Crystal; Symmetry; Theory; Cell volume (Z = 1) [Å³]
B2 FeCo; Pm-3m; DFT (PBEsol); 21.98